We ran r2SCAN+rVV10 on Li3Y2NpTe6 (C2/m) and found that its cohesive energy of the solid is 4.24 eV atom⁻¹, its ρ is 5.74 g/cc and its E_form (SOC) is -1.428 eV atom⁻¹.
We ran r²SCAN on Ba (Fddd) and found that its cohesive energy of the solid is 2.00 eV atom⁻¹ and its ρ is 3.47 g/cc. Experimentally, Ba (Im-3m) has a cohesive energy of 1.81 eV per atom (0 K). Experimentally, Ba (bcc, Im-3m) has a density of 3.6 g/cm³.